Simulation summary

Task: estimate the r²SCAN+rVV10 result for BaAgScTe$_{3}$ (space group Cmcm).
Answer: vibrational Helmholtz free energy at 50 K 17 meV atom⁻¹, vibrational Helmholtz free energy at 100 K 10 meV atom⁻¹, vibrational Helmholtz free energy at 200 K -20 meV atom⁻¹, vibrational Helmholtz free energy at 298 K -62 meV atom⁻¹, vibrational Helmholtz free energy at 600 K -235 meV atom⁻¹ and vibrational Helmholtz free energy at 1000 K -524 meV atom⁻¹

Q: What does r2SCAN give for Cs$_{2}$Cu$_{4}$ScReTe$_{4}$Se$_{4}$ (space group C2)?
A: The net magnetic moment μ is 0.0 μB per atom.